Computed values

Q: What does PBEsol give for the (1 1 0) face of B2 AlRh (Pm-3m) (10.6 Å film) (remark: doubtful: it includes the strain energy of another functional's geometry)?
A: The surface energy is 2.1 J/m².

Task: estimate the r2SCAN result for the (010) surface of MoPt2-type VPt2 (Immm) (5.7 Å film) (remark: doubtful: it includes the strain energy of another functional's geometry).
Answer: surface energy 2.9 J/m²

Task: estimate the PBEsol result for the (0 1 0) face of orthorhombic Al₄NiTi (Amm2) (3.9 Å film).
Answer: surface energy 1.6 J/m²

Task: estimate the LDA result for the (0 1 0) face of monoclinic LaO₃Y (P2₁/m) (7.5 Å film).
Answer: surface energy 1.4 J/m²